Simulation summary

In1 O1 in I4/mmm | r²SCAN | heat capacity at constant volume (50 K): 9.6 J/(mol K) | heat capacity at constant volume (100 K): 20.8 J/(mol K) | heat capacity at constant volume (200 K): 35.2 J/(mol K) | heat capacity at constant volume (298 K): 41.6 J/(mol K) | heat capacity at constant volume (600 K): 47.6 J/(mol K) | heat capacity at constant volume (1000 K): 49.0 J/(mol K)
Cr7Mn in R-3m | r²SCAN | formation energy relative to the convex hull: 18 meV/atom | E_coh: 3.44 eV atom⁻¹ | DOS at the Fermi level: 0.31 per eV per atom | band-structure Sommerfeld coefficient γ_band: 5.84 mJ/(mol K²) | mass per unit volume: 6.59 g/cm3